Simulation summary

compound; space group; system; functional; remark; result
Co21Ga2B6; Fm-3m; (100) surface; r2SCAN; -; surface energy 2.4 J/m²
Fr2LiMnO4; Cmc21; -; r2SCAN+U; -; volume 20 Å³ per atom
monoclinic TaSrON₂; C2/m, #12; -; r2SCAN; -; "quadrupole coupling size (Ta) 1272 MHz; highest NQR line (Ta) 263 MHz; field gradient Vzz (O) -1.92 ×10²¹ V/m²; field gradient's asymmetry (O) 0.05; quadrupole coupling size (O) 1.19 MHz; highest NQR line (O) 0.357 MHz"
amorphous MgAl2O4; -; interstitial Cu, mean over sites, Fermi level at the valence band's top, against fcc Cu; r2SCAN; "the same calculation in HSE06 failed its lab check; a learned potential made the glass"; "formation energy (charge +3) -0.45 eV; formation energy (charge +2) -1.18 eV; formation energy (charge +1) -0.21 eV; formation energy (charge 0) 3.42 eV; formation energy (charge -1) 6.60 eV"
orthorhombic HfLiRbS₃; Cmcm, #63; F at the S position, 4c site (0, 0.95, 0.25); HSE06; further charges may be stable; "transition level above valence band (+1/0) 2.50 eV; transition level below conduction band (+1/0) 0.02 eV"
tetragonal TaHf₂Si₂; P4/mbm, #127; -; r2SCAN; -; states at the Fermi level 0.31 per eV per atom
tetragonal GaZr₃; I4/mmm, #139; -; r2SCAN; -; states at the Fermi level 0.83 per eV per atom
hexagonal MgSc₂N; P6₃/mmc, #194; -; r2SCAN; -; net moment 0.0 μB per atom